First-principles data

We ran vdW-DF3-opt2 on Pt2AgGa (P4/mmm) and found that its volume of the unit cell is 61.66 Å³ and its number of atoms in the cell is 4.
We ran LDA on Ge2Sc2Te5 (P-3m1) and found that its unit cell volume is 244.2 Å³ and its number of formula units Z is 1.